First-principles data

According to r²SCAN, TiNiCu2 (F-43m) has a Ti 3d projected DOS at the Fermi level (states/eV per Ti atom) of 1.46, a Ni 3d projected DOS at the Fermi level (states/eV per Ni atom) of 0.62 and a Cu 3d projected DOS at the Fermi level (states/eV per Cu atom) of 0.14.

According to r²SCAN, α-potassium tetrahydroaluminate has an absolute value of the nuclear quadrupole coupling constant of aluminum of 1.34 MHz and a highest nuclear quadrupole resonance frequency of aluminum of 0.387 MHz.

According to r²SCAN, PdMgTeO6 (P-31c) has a low-frequency dielectric constant of 10.4.

At the r²SCAN+rVV10 with HSE06 band edges level, S vacancy in Mg2Cd3TeS4 (I-4m2) (site 4f at 0 0.5 0.64) (remark: further charges may be stable) shows an ε(0/2+) − E_v of 0.48 eV and an E_c − ε(0/2+) of 1.29 eV.

At the r²SCAN with spin–orbit coupling level, electrons in Li2PdO2 (Immm) shows a maximum power factor divided by relaxation time at 300 K of 12 ×10¹⁰ W/(m K² s), a maximum power factor divided by relaxation time at 600 K of 33 ×10¹⁰ W/(m K² s) and a maximum power factor divided by relaxation time at 900 K of 54 ×10¹⁰ W/(m K² s).

At the r²SCAN+U+rVV10 level, TiCsI3 (C2/c) shows a net magnetic moment μ of 0.00 μB/atom.

According to MACE-MPA-0 (machine-learned potential), HgMg2STe2 (Imm2) has a lowest q = 0 optical phonon frequency ν_opt (minus sign if imaginary) of 29.17 cm^-1.

At the r²SCAN level, LaRhGa2 (Cmcm) shows a V_zz at the Ga nucleus of 6.12 ×10²¹ V/m², a (V_xx − V_yy)/V_zz at the Ga site of 0.10, an absolute value of the nuclear quadrupole coupling constant of gallium of 25.3 MHz and a highest nuclear quadrupole resonance frequency of gallium of 12.7 MHz.

At the TASK level, PdCs2F3Br (Amm2) ((001) plane strained biaxially by -2.25%, remaining dimensions unchanged) shows a calculated band gap of 2.28 eV.

According to r²SCAN, Mo2W5Nb5 (C2/m) has a K_0 of 248 GPa.

According to r²SCAN, Y3Fe2Co6Ni (R-3m) has a second-order elastic constant C11 of 182 GPa, a second-order elastic constant C12 of 94.8 GPa, a second-order elastic constant C13 of 82.5 GPa, a second-order elastic constant C33 of 216 GPa, a second-order elastic constant C44 of 43.1 GPa and a second-order elastic constant C14 of 19.3 GPa.

At the r²SCAN and HSE06 level, BaLaCuO5B (P4bm) shows a maximum thickness-shear electromechanical coupling coefficient k² of 2.6 %, a highest transverse thin-film piezoelectric coefficient e_31,f of 0.35 C m⁻² and a maximum thin-film energy harvesting figure of merit of 0.7 GPa.